DFT results

| formula | symmetry | case | functional | remark | result |
|---|---|---|---|---|---|
| Cs2Zn(SO4)2·6H2O | P21/c | - | r²SCAN | - | ratio of bulk modulus to shear modulus 2.88; longitudinal sound velocity 3.71 km s⁻¹; transverse wave speed cT 1.81 km s⁻¹; Debye-averaged speed of sound 2.03 km s⁻¹; T_Debye 267 K; minimum lattice thermal conductivity 0.79 W/(m K) |
| tetragonal Al3Co4Si | P4/mmm, #123 | - | r²SCAN | - | magnetic moment 0.20 Bohr magnetons per atom |
| Cd2Sn2As3P | C2 | holes | r²SCAN + spin-orbit coupling | The undoped crystal's own electrons and holes change the coefficient by 10 μV/K or more up to 10¹⁸ per cm³ at 300 K, up to 10¹⁹ at 600 K and up to 10¹⁹ at 900 K, and the second set's often at heavier doping and lower temperature too. Those values, of which some even have their sign reversed, hang on the gap, and on giving electrons and holes the same relaxation time. r2SCAN usually makes a gap too narrow. HSE06 gives these bands a gap of 0.50 eV | highest power factor normalised by the relaxation time at room temperature 8.8 ×10¹⁰ W/(m K² s); highest power factor normalised by the relaxation time at 600 K 31 ×10¹⁰ W/(m K² s); highest power factor normalised by the relaxation time at 900 K 56 ×10¹⁰ W/(m K² s) |
| monoclinic AuPdBi2O6 | P21/c, #14 | - | r²SCAN | - | bulk elastic modulus 91 GPa |
| SrW2O6 | C2/m | - | the study of doping limits (r²SCAN, against HSE06's band edges) | - | n-type doping limit below the conduction band minimum -0.13 eV; p-type doping limit relative to the valence band maximum 1.03 eV |
| LiLa2FeO6 | R-3 | +1.5% uniaxial strain along [0001], other dimensions held | LDA+U | not the ground state; doubtful | harmonic average of the effective mass of holes over crystal directions 1.310 m_e |
| trigonal NpSrRbCl6 | P-31c, #163 | - | r²SCAN+rVV10 | - | DOS effective mass md* of the conduction band 22 m_e; effective density of states in the conduction band at room temperature 2.6e+21 per cm³; separation between the lowest conduction band and the next one of the same spin 0.00 eV; density of states effective mass of holes 19 m_e; VB effective density of states at room temperature 2.1e+21 per cm³; energy offset ΔE to the next same-spin valence band 0.00 eV |
| monoclinic Ba5Ta2O11 | C2/c, #15 | - | r²SCAN | - | m*h,b 2.7 m_e; effective mass of holes in the a direction 3.2 m_e |